| formula | symmetry | theory | calculated EP at the smallest direct gap [eV] |
|---|---|---|---|
| MgGa2GeN4 | Pmn21 | r2SCAN | 3.88 |